Calculated properties

Zn16Cu7Zr6 [Fm-3m], neutral missing Zr atom, Zr-rich / r²SCAN / defect formation energy (no ionic relaxation): 2.84 eV / ΔM_net: 0.0 μB
HfP4S12 [I4_1/a] / r²SCAN / Fröhlich polaron constant α of conduction electrons: 2.06 / electron polaron binding energy: 80 meV / effective mass of the electron polaron: 3.8 m₀ / mean LO phonon frequency ωLO: 38 meV
GaCu2LaCa2O7 [P1] / r²SCAN / second-order elastic constant C45: -2.0 GPa / second-order elastic constant C46: 2.7 GPa / second-order elastic constant C56: 1.6 GPa
HgMg4STe4 [R3m], at the lattice parameters of Cd4HgSTe4 / PET-OMAD-S (machine-learned potential) / lowest zone-center optical phonon frequency (negative if imaginary): 18.30 cm^-1
Pm-3m SrTl(100)/P6_3mc AlN(10-10) / r2SCAN+rVV10 (remark: this method failed a lab check: work of separation) / separation work: 1.37 J/m²
amorphous germanium-silicon-antimony-sulfur (18 at.% Ge, 20 at.% Si, 6 at.% Sb and 56 at.% S) / a learned potential / dens.: 2.446 g/cm3 / number of atoms per unit volume: 33.510 atoms/nm³ / average coordination: 2.803
NaCuHgSnTe4 [I-4] / GGA-PBEsol / atomic volume: 33.1 A^3/atom
Al4InSb5 [I-4], (100)-oriented surface, 14.8 Å thick film / HSE / surface IP: 4.93 eV
Sr2CaP4 [Fdd2], electrons / r2SCAN + spin-orbit coupling (remark: The undoped crystal's own electrons and holes change the coefficient by 10 μV/K or more up to 10¹⁸ per cm³ at 900 K, and the second set's often at heavier doping and lower temperature too. Those values hang on the gap, and on giving electrons and holes the same relaxation time. r2SCAN usually makes a gap too narrow. HSE06 gives these bands a gap of 1.50 eV) / maximum S²σ/τ at 300 K: 11 ×10¹⁰ W/(m K² s) / maximum S²σ/τ at 600 K: 28 ×10¹⁰ W/(m K² s) / maximum S²σ/τ at 900 K: 41 ×10¹⁰ W/(m K² s)
Ti5Ge3 [Fmmm], neutral missing Ge atom (9-fold site), 32-atom supercell, Ti-rich conditions / GGA-PBEsol / E_f: 1.22 eV
EuCsO2 [P6_3/mmc] / r²SCAN / effective density of states for holes at T = 300 K: 2.5e+20 per cm³ / ΔE to next VB (same spin): 0.00 eV / energy offset to the valence-band maximum of the other spin channel: 1.30 eV
PNO [Cc], +1.5% equibiaxial strain in (001) / HSE06+BSE / Eb (lowest direct exciton): 1.507 eV / lowest optically allowed excitonic transition energy: 5.946 eV / index of refraction n at a wavelength of 589 nm accounting for electron-hole attraction: 1.848